| Compound | Symmetry | System | Theory | Remark | Result | measured |
|---|---|---|---|---|---|---|
| LaNb4O6 | P4/mmm | - | r2SCAN meta-GGA | - | elastic constant C11 460 GPa; elastic constant C12 114 GPa; elastic constant C13 122 GPa; elastic constant C33 336 GPa; elastic constant C44 91.7 GPa; elastic constant C66 108 GPa | - |
| Sr-La-Ag-Sn compound SrLaAgSn | F-43m | - | r2SCAN meta-GGA | - | shear modulus G 23.4 GPa; E-modulus 59.9 GPa; negative ratio of transverse to axial strain 0.28; density ρ 6.20 g/cc; bulk modulus of elasticity 45.9 GPa; universal elastic anisotropy index 0.04 | - |
| Rb2Ag2ZrTeS3 | P1 | - | r2SCAN+rVV10 | - | EFG Vzz (Zr) 2.84 ×10²¹ V/m²; electric field gradient asymmetry η at the zirconium nucleus 0.11; Zr NQCC (absolute value) 12.1 MHz; maximum zirconium nuclear quadrupole resonance (NQR) frequency 3.61 MHz; EFG Vzz (Te) 16.2 ×10²¹ V/m²; electric field gradient asymmetry η at the tellurium nucleus 0.93 | - |
| scheelite-type O4TaY | - | - | HSE06 hybrid DFT | - | theoretical electronic band gap 5.99 eV | O4TaY (phase not stated): optical gap = 5.0 eV (luminescence excitation spectrum) |
| BaI4O12Pd | P1 | - | r2SCAN meta-GGA | - | formation energy -0.73 eV atom⁻¹ | - |
| Mg4MnSeTe4 | I-4 | (110) facet, a half-occupied layer of Mn termination above Te | r2SCAN+rVV10 | - | surface energy γ 0.74 J m-2 | - |
| scandium hafnium nitride (ScHf6N) | C2/c | - | r2SCAN meta-GGA | - | average Bader volume per Sc atom 12.8 Å3; average Bader volume per Hf atom 22.8 Å3; average Bader volume per N atom 11.6 Å3 | - |
| I4/mcm W2B(211) on Im-3m W(110), fit 2 | - | - | r2SCAN+rVV10 | - | ideal work of separation 6.21 J m-2; minimum interfacial distance 2.16 Å; contact potential -0.0509 eV | - |
| molybdenum rhodium boride (Mo3RhB3) | Cmcm | Vac_B⁰, 8f site at (0, 0.41, 0.61), B-rich conditions | r2SCAN meta-GGA | - | formation energy before relaxation 1.70 eV; Δμ_tot 0.0 Bohr magnetons | - |
| Ti-V-Zn compound TiVZn4 | P4/mmm | - | r2SCAN meta-GGA | - | nearest-neighbour Zn–Zn distance 2.65 Å; shortest V–Zn bond length 2.69 Å; nearest-neighbour Ti–Ti distance 2.75 Å | - |
| ceria(111) with a Zr2InN(0001) overlayer | - | - | r2SCAN+rVV10 with HSE06 band edges | this method failed a lab check: a barrier's change between two metals on one substrate | n-type SBH 0.71 eV; p-type SBH 2.77 eV | - |
| strontium bismuth gallium oxide (SrBiGaO4) | Cmcm | - | r2SCAN meta-GGA | - | electron band mass 0.76 m_0 | - |
| C10H8Cl2Fe | C2/c | - | r2SCAN+rVV10 | - | n-type DOS effective mass 5.2 m_0; effective conduction band density of states (300 K) 3e+20 cm⁻³; energy difference between the first and second conduction bands 0.10 eV; mdh* 31 m_0; effective DOS Nv (T = 300 K) 4.3e+21 cm⁻³; energy separation between the two highest valence bands 0.00 eV | - |
| potassium cadmium tin sulfide (K2CdSnS4) | C2 | - | PET-OMAD-S+D3(BJ) (machine-learned potential) | - | formation energy -0.96 eV atom⁻¹ | - |
| TlHg3Cd3SnAs3Se12 | R3 | - | r2SCAN+rVV10 | - | shear modulus G 10 GPa; E-modulus 26 GPa | - |
| Pt-Pd-Ag compound PtPd3Ag2 | - | (001) slab, thickness ≈ 8 Å, indices referred to the ordered cell | MS-B86bl | - | density of states within about 0.2 eV of the Fermi energy 1.094 states/eV per atom | - |
| barium zinc germanide (BaZnGe) | P6_3/mmc | Vac_Ba⁰, Ba-rich limit | r2SCAN meta-GGA | - | formation energy before relaxation 3.57 eV | - |
| amorphous As25Ge7Sb6Te62 | - | - | r2SCAN with HSE06's shift | a learned potential made the glass; this method failed a lab check: Tauc gap, between like materials | theoretical Tauc gap 0.611 eV | - |
| europium copper germanide (EuCu2Ge2) | I4/mmm | - | r2SCAN meta-GGA | - | average self-force constant of Eu 91 N/m; average self-force constant of Cu 81 N/m; average self-force constant of Ge 131 N/m | - |
| LiTlCeBr6 | P-31c | - | r2SCAN+rVV10 shifted to the HSE06 gap | - | theoretical blueshift of the absorption onset from the bandgap 0.23 eV; threshold energy for direct absorption of 10 per micrometer 2.16 eV; direct contribution to the absorption coefficient at 589 nm 4.6 per μm; ideal solar cell efficiency η (thickness L = 0.5 μm, direct absorption) 21.7 % | - |
| Ge2Sc2Te5 | Cm | - | PET-MAD-S 1.6 (machine-learned potential) | - | formation energy -0.78 eV atom⁻¹ | - |
| Sr-Ni-Mg compound SrNi2Mg3 | P6/mmm | - | PBEsol+DMFT | - | maximum PM-phase persistent d-shell moment 0.047 Bohr magnetons; highest instantaneous on-site magnetic moment of the d electrons 0.840 Bohr magnetons; mass enhancement factor 1.126 | - |
| potassium thallium chromium chloride (K2Tl2CrCl6) | C2/m | - | r2SCAN+U+rVV10 shifted to the HSE06 gap | - | threshold energy for direct absorption of 1 per micrometer 4.06 eV; theoretical blueshift of the absorption onset from the bandgap 0.92 eV; threshold energy for direct absorption of 10 per micrometer 5.27 eV; direct contribution to the absorption coefficient at 589 nm 0.00 per μm; ideal solar cell efficiency η (thickness L = 0.5 μm, direct absorption) 0.5 % | - |
| Mg-Rh-Ga compound MgRh2Ga | Fm-3m | - | r2SCAN meta-GGA | - | bulk elastic modulus 175 GPa | - |
| film of magnesium fluoride (100) on ruthenium dioxide (100) | - | - | r2SCAN+rVV10 | this method missed its lab check | static dielectric constant ε⊥ of the film perpendicular to its plane 5.33 | - |
| BaHfKO6W | F-43m | - | r2SCAN meta-GGA | - | formation energy -2.96 eV atom⁻¹ | - |
| ordered Si0.1Ge0.9 | I-4m2 | uniaxial strain ∥ [110]: -0.8% | Tersoff (force field) | - | wavenumber of the lowest-lying optical phonon at the Brillouin zone centre (negative if imaginary) 81.38 cm⁻¹ | - |
| YScSe3 | Imm2 | - | r2SCAN+rVV10 | - | average Bader volume per Y atom 14.8 Å3; average Bader volume per Sc atom 11.0 Å3; average Bader volume per Se atom 35.5 Å3 | - |
| Ba-Pd-Ga compound Ba4Pd3Ga | Pmm2 | - | r2SCAN meta-GGA | - | ħω_p 2.47 eV; rms electron group velocity at EF 3.67 ×10⁵ m/s; bulk resistivity × electron mean free path 33.6 ×10⁻¹⁶ Ω m²; ωp,min 1.48 eV; maximum plasma frequency 3.10 eV; ρλ product along the best axis 24.7 ×10⁻¹⁶ Ω m² | - |
| Zr-Tl-Sn compound Zr12Tl3Sn | Im-3m | (411) facet | r2SCAN meta-GGA | - | surface energy γ 1.75 J m-2 | - |
| barium zinc bismuth arsenide (BaZnBiAs) | I4/mmm | - | r2SCAN+rVV10 | - | Zn NQCC (absolute value) 2.08 MHz; maximum zinc nuclear quadrupole resonance (NQR) frequency 0.624 MHz; EFG Vzz (Bi) -100 ×10²¹ V/m²; electric field gradient asymmetry η at the bismuth nucleus 0.19; Bi NQCC (absolute value) 1023 MHz; maximum bismuth nuclear quadrupole resonance (NQR) frequency 170 MHz | - |
| rhombohedral Al4C3 | R-3m | Ge substituting for C (5-fold site), 1 in 27 | OFR2 | doubtful: it includes the strain energy of another functional's geometry | substitution energy 4.10 eV | - |